formula  symmetry  method  remark  result
Pm-3m ZrRu(100) on Pmc21 AlInN2(010) [wurtzite (10-10)]  -  r²SCAN+rVV10  this method failed a lab check: work of separation  work of interfacial separation 3.13 J/m^2
Al(100) [Fm$\bar{3}$m] grown on GeAsSe(001) [Pnna]  -  r²SCAN+rVV10  this method failed a lab check: work of separation  work of interfacial separation 0.43 J/m^2
Y$_3$SnN  Cmcm, No. 63  r2SCAN  -  (ρλ)_max (worst transport axis) 67.3 ×10⁻¹⁶ Ω m²
CsTiF$_4$  P4/nmm, No. 129  r²SCAN+U  -  highest phonon frequency ω$_{max}$ 672 cm^-1; frequency of the uppermost LO branch as q → 0 667 cm^-1; centroid of the phonon DOS 236 cm^-1; Debye temperature θ$_D$ from the average phonon frequency 453 K; largest phonon DOS gap 28 cm^-1; vibrational energy at 0 K 43.9 meV atom⁻¹